Simulation summary

PBE gives MoWO6 (P4/mmm) an excess enthalpy over a mechanical mixture of Pm-3m WO3 and Pm-3m MoO3 of 1.559 meV per atom.